Computed values

Q: What does DFT (r2SCAN) give for VPdGe [Pnma]?
A: The unit cell volume is 181.9 Å³ and the number of atoms in the cell is 12.

Task: estimate the DFT (r2SCAN) result for Ge3Se [Cmcm].
Answer: unit cell volume 329.8 Å³ and number of atoms in the cell 16

Q: What does SevenNet-0 (machine-learned potential) give for NiCu [P-6m2]?
A: The unit cell volume (Z = 1) is 22.43 Å³ and the volume per atom is 11.22 Å³.

Task: estimate the r2SCAN+D3(BJ) result for ZrTi2Se6 [C2/m].
Answer: unit cell volume (18 atoms) 427.8 Å³

Q: What does r2SCAN+SOC give for Ti3HfCN3 [P4/mmm]?
A: The volume of the conventional unit cell (8 atoms) is 82.16 Å³ and the volume per atom is 10.27 Å³.

Task: estimate the HSE06+D3 result for SnHgCuAgTe4 [I-4].
Answer: unit cell volume 486.4 Å³, number of atoms in the cell 16 and volume per atom 30.40 Å³

Q: What does r2SCAN+rVV10 give for AgCuCdSnSe4 [I-4]?
A: The unit cell volume is 412.3 Å³, the number of formula units Z is 2 and the volume per atom is 25.77 Å³.

Q: What does DFT (r2SCAN) give for Zn3Co12Fe2La2 [R3m]?
A: The volume of the conventional unit cell (hexagonal axes, 57 atoms) is 784.9 Å³ and the volume per atom is 13.77 Å³.

Task: estimate the rVV10 result for BaSe2O5 [C2/c].
Answer: volume of the unit cell (Z = 4) 532.8 Å³

Q: What does DFT (r2SCAN) give for La8Co3Au2 [C2/m]?
A: The volume of the conventional unit cell (26 atoms) is 812.0 Å³.

Q: What does DFT (r2SCAN) give for Ta4Zr3Ca2C8 [P-3m1]?
A: The cell volume (17 atoms) is 228.8 Å³.

Q: What does DFT (PBEsol) give for wurtzite ZnTe?
A: The volume of the unit cell (Z = 2) is 111.8 Å³.

Q: What does PET-OMAD-S (machine-learned potential) give for Ga4AuPt3 [P4/mmm] (remark: doubtful: it relaxed to a cell whose proportions differ from the given one's by over 8%)?
A: The unit cell volume (8 atoms) is 121.6 Å³.

Task: estimate the r2SCAN+rVV10 result for FeNi3 [Pmmm].
Answer: unit cell volume 42.94 Å³ and number of atoms in the cell 4

Q: What does DFT (r2SCAN) give for Co9YGe4 [I4/mcm]?
A: The unit cell volume (Z = 4) is 725.2 Å³.

Q: What does DFT (r2SCAN) give for GdSeO4F [Pnma]?
A: The conventional cell volume (Z = 4) is 415.0 Å³ and the volume per atom is 14.82 Å³.

Q: What does DFT (PBEsol) give for Ag6AuCuSc4 [I4mm]?
A: The unit-cell volume is 422.2 Å³ and the number of atoms in the cell is 24.

Q: What does r2SCAN+rVV10 give for Al2InAs3 [Cc]?
A: The unit cell volume is 583.7 Å³ and the number of atoms in the cell is 24.

Q: What does r2SCAN+rVV10 give for Mo3TeSe4S [P3m1]?
A: The volume of the conventional unit cell (Z = 2) is 376.9 Å³ and the volume per atom is 20.94 Å³.

Task: estimate the rVV10 result for Kr [P63/mmc].
Answer: cell volume (2 atoms) 83.96 Å³ and volume per atom 41.98 Å³

Task: estimate the DFT (r2SCAN) result for Cd2Mg2S2TeSe [Pm].
Answer: unit cell volume (8 atoms) 217.7 Å³ and volume per atom 27.22 Å³

Q: What does DFT (PBEsol) give for BiCaSbO4 [Cm]?
A: The volume of the conventional unit cell (Z = 2) is 230.3 Å³.

Task: estimate the r2SCAN+rVV10 result for CdZnSSe [P3m1].
Answer: unit-cell volume (4 atoms) 94.66 Å³

Task: estimate the SevenNet-l3i5 (machine-learned potential) result for ScGe [Pnma].
Answer: cell volume V (8 atoms) 154.7 Å³

Q: What does DFT (r2SCAN) give for LaZr2Pd2 [I4/mmm]?
A: The cell volume V (Z = 2) is 236.5 Å³ and the volume per atom is 23.65 Å³.

Q: What does DFT (PBE) give for AlV2B6 [P6/mmm]?
A: The unit cell volume is 71.91 Å³, the number of atoms in the cell is 9 and the volume per atom is 7.990 Å³.

Q: What does AM05 give for hcp Tm [P63/mmc]?
A: The unit-cell volume (2 atoms) is 58.06 Å³.

Task: estimate the DFT (r2SCAN) result for SnAl2ZnN4 [I-42m].
Answer: cell volume V (Z = 2) 189.4 Å³

Q: What does DFT (r2SCAN) give for Re2NbTi [C2/m]?
A: The cell volume V (8 atoms) is 124.7 Å³.

Q: What does DFT (PBEsol) give for Mg3Cd3SSe5 [P3m1]?
A: The unit cell volume is 319.0 Å³ and the number of formula units Z is 1.

Task: estimate the r2SCAN+rVV10 result for MnW3Ta2 [R-3m].
Answer: unit cell volume (hexagonal axes, Z = 3) 294.2 Å³

Task: estimate the DFT (PBEsol) result for OsCe2LiO6 [P21/c].
Answer: unit cell volume (20 atoms) 228.8 Å³